First-principles data

## Cr2Mn (Cmcm), (010) biaxial strain, ε = +1.6%
mBEEF results
DOS within ~0.2 eV of EF: 1.073 states/eV per atom

## Rh3Ni4 (C2/m)
DFT (PBEsol) results
DOS within ~0.2 eV of EF: 1.837 states/eV per atom

## Ir2PtNi (P4/mmm)
optB88-vdW results
DOS within ~0.2 eV of EF: 1.256 states/eV per atom
Fermi-surface average of vF: 3.661 10⁵ m/s

## CrB-type YGe, -1.2% uniaxial deformation along [100]
HSE06 hybrid DFT results
DOS within ~0.2 eV of EF: 0.405 states/eV per atom
Fermi-surface average of vF: 5.647 10⁵ m/s
ΔE vs. the undeformed cell: 1.319 meV per atom
uniaxial stress σ (positive in tension): -1.535 GPa

## Ag2SnSb (R3m)
r2SCAN meta-GGA results
DOS within ~0.2 eV of EF: 0.386 states/eV per atom
Fermi-surface average of vF: 8.574 10⁵ m/s
Drude plasma energy ħω_p averaged over directions: 5.901 eV
free-carrier plasma energy in the ab plane: 5.528 eV
unscreened plasma frequency along c: 6.585 eV
(ρλ)_avg over directions: 13.28 10⁻¹⁶ Ω m²

## Ti4GaSn (P-6m2), (0001) biaxial strain, ε = +0.5%
MS-PBEl results
DOS within ~0.2 eV of EF: 0.962 states/eV per atom
ΔE vs. the undeformed cell: 0.827 meV per atom
average in-plane stress (σxx + σyy)/2 (tensile > 0): 1.618 GPa

## GaB4P4Sb (Imm2)
DFT-LDA results
DOS within ~0.2 eV of EF: 0.037 states/eV per atom

## ordered Ge0.5Si0.5C (Ama2)
DFT-LDA results
DOS within ~0.2 eV of EF: 0.283 states/eV per atom

## CuGaO2 (I-42d)
WC results
DOS within ~0.2 eV of EF: 0.555 states/eV per atom

## TaWSi4 (P4/mmm)
DFT-LDA results
DOS within ~0.2 eV of EF: 0.217 states/eV per atom

## SrAuSb (P-6m2), -1.6% uniaxial strain along [11-20]
r2SCAN meta-GGA results
DOS within ~0.2 eV of EF: 0.159 states/eV per atom
ΔE vs. the undeformed cell: 2.462 meV per atom
uniaxial stress σ (positive in tension): -1.655 GPa

## Co2NiGa3 (P-3m1), (10-10) facet, 7.0 Å slab
r2SCAN meta-GGA results
DOS within ~0.2 eV of EF: 0.519 states/eV per atom
spin polarization P close to the Fermi level: -25.10 %
maximum local spin moment: 1.491 μ_B

## SrYGa2 (Amm2)
optB88-vdW results
remark: doubtful: the average over energy may be far from the value at the Fermi level itself, and can even change the other way
DOS within ~0.2 eV of EF: 0.697 states/eV per atom

## Ba2Zn3 (Immm)
DFT (PBEsol) results
DOS within ~0.2 eV of EF: 0.607 states/eV per atom
Hill shear modulus: 12.67 GPa
modulus of elasticity (Hill average): 32.93 GPa
Drude plasma energy ħω_p averaged over directions: 3.512 eV
(ρλ)_avg over directions: 20.74 10⁻¹⁶ Ω m²
Poisson's ratio (Voigt–Reuss–Hill average): 0.300

## ScHfGa4 (F-43m), at the lattice parameters of ScHfAl4
AM05 results
DOS within ~0.2 eV of EF: 0.380 states/eV per atom

## WTaMo4 (Cmmm)
r2SCAN meta-GGA results
DOS within ~0.2 eV of EF: 0.454 states/eV per atom
Drude plasma energy ħω_p averaged over directions: 6.824 eV
(ρλ)_avg over directions: 9.140 10⁻¹⁶ Ω m²

## V5Cr3 (P4/mmm), +2% uniaxial deformation along [110]
mBEEF results
DOS within ~0.2 eV of EF: 1.075 states/eV per atom
ΔE vs. the undeformed cell: 0.697 meV per atom
uniaxial stress σ (positive in tension): 0.836 GPa

## ZrMoW2N2 (Amm2)
optB86b-vdW results
DOS within ~0.2 eV of EF: 0.621 states/eV per atom

## Cr2MoVN4 (P-6m2), biaxially strained by -2.25% in the (0001) plane, cell otherwise fixed
DFT (PBEsol) results
DOS within ~0.2 eV of EF: 0.467 states/eV per atom
ΔE vs. the undeformed cell: 24.38 meV per atom
average in-plane stress (σxx + σyy)/2 (tensile > 0): -21.06 GPa

## TaWGe2Si2 (Cmmm)
DFT-LDA results
DOS within ~0.2 eV of EF: 0.253 states/eV per atom

## NiAs-type TiS, (11-20) facet, 11.2 Å slab
mBEEF results
DOS within ~0.2 eV of EF: 0.714 states/eV per atom

## HfMnIrRh (F-43m)
DFT-LDA results
DOS within ~0.2 eV of EF: 0.365 states/eV per atom
Fermi-surface average of vF: 3.837 10⁵ m/s
spin polarization P close to the Fermi level: -42.93 %
maximum local spin moment: 3.756 μ_B

## Y2CuAl3 (P3m1)
SG4 results
DOS within ~0.2 eV of EF: 0.491 states/eV per atom

## In2AlGaS4 (I-42m), on the lattice of In2AlGaSe4
HSE06 hybrid DFT results
DOS within ~0.2 eV of EF: 0.080 states/eV per atom

## YTaSb (P4/nmm), at the lattice parameters of YHfSb
DFT (PBEsol) results
DOS within ~0.2 eV of EF: 0.649 states/eV per atom
Drude plasma energy ħω_p averaged over directions: 3.407 eV
free-carrier plasma energy in the ab plane: 3.745 eV
unscreened plasma frequency along c: 2.606 eV
(ρλ)_avg over directions: 19.51 10⁻¹⁶ Ω m²
ρ0λ within the basal plane: 16.22 10⁻¹⁶ Ω m²

## MgCu2Al3 (P4/mmm)
DFT-LDA results
DOS within ~0.2 eV of EF: 0.295 states/eV per atom

## TaPd6Sb (P4/mmm)
DFT (PBEsol) results
DOS within ~0.2 eV of EF: 0.508 states/eV per atom
Hill shear modulus: 73.13 GPa
modulus of elasticity (Hill average): 195.3 GPa
c11: 279.3 GPa
c12: 135.8 GPa
c13: 166.4 GPa

## Sr2AuZn (P21/m), +1.5% biaxial strain in the (001) plane
DFT (PBEsol) results
DOS within ~0.2 eV of EF: 0.652 states/eV per atom
ΔE vs. the undeformed cell: 1.581 meV per atom
average in-plane stress (σxx + σyy)/2 (tensile > 0): 0.543 GPa

## Li3ScAs2 (P-3m1)
r2SCAN+rVV10 results
DOS within ~0.2 eV of EF: 0.032 states/eV per atom

## FeB-type LaSi (Pnma)
HSEsol results
DOS within ~0.2 eV of EF: 0.704 states/eV per atom

## MgSnCu3Ag (R3m)
HSE06 hybrid DFT results
DOS within ~0.2 eV of EF: 0.124 states/eV per atom

## WPdPt (Cmcm), (100) biaxial strain, ε = +1.2%
revTPSS results
DOS within ~0.2 eV of EF: 0.633 states/eV per atom